Computed values

Q: What does r²SCAN give for Ca6GeO8 (Fm-3m) (at 300 K)?
A: The 50% thermal conductivity accumulation frequency at 100 nm grain size is 104 cm^-1 and the 90% thermal conductivity accumulation frequency at 100 nm grain size is 272 cm^-1.

Q: What does LDA give for tetragonal Zn6AgSc (P4/mmm, no. 123)?
A: The theoretical energy gap is 0.00 eV.